- ScAl3N4 [P3m1]: DFT (PBEsol) unit cell volume 90.81 Å³, number of atoms in the cell 8
- CsCl-type ThBi: DFT (LDA) unit cell volume (Z = 1) 57.52 Å³
- Al3GaSb2As2 [Cmm2]: DFT (LDA) unit cell volume 402.7 Å³, number of formula units Z 2
- rhombohedral ordered MgS0.5Se0.5 [R-3m, #166]: optB88-vdW unit cell volume (hexagonal axes, 12 atoms) 234.9 Å³, volume per atom 19.57 Å³
- hexagonal SrMg3Ag2 [P6/mmm, #191]: OFR2 unit cell volume 140.6 Å³, number of atoms in the cell 6
- ilmenite AgSbO3 [R-3]: DFT (PBEsol) unit cell volume (hexagonal axes, 30 atoms) 409.4 Å³
- rhombohedral TiTa5Ge3 [R3, #146]: DFT (PBEsol) unit cell volume (hexagonal axes) 473.0 Å³, number of formula units Z 3
- cubic RaSnO3 [Pm-3m, #221]: DFT (r2SCAN) unit cell volume (Z = 1) 73.25 Å³, volume per atom 14.65 Å³
- GeP [P-3m1]: optB88-vdW unit cell volume (4 atoms) 86.23 Å³, volume per atom 21.56 Å³
- tetragonal SnTe [I4_1md, #109]: DFT (PBEsol) unit cell volume (8 atoms) 248.5 Å³
- monoclinic Au9HgSn2 [C2, #5]: DFT (PBE) unit cell volume 464.3 Å³, number of formula units Z 2
- HfZrO4 [P21/c]: MACE-MPA-0 (machine-learned potential) unit cell volume (12 atoms) 156.4 Å³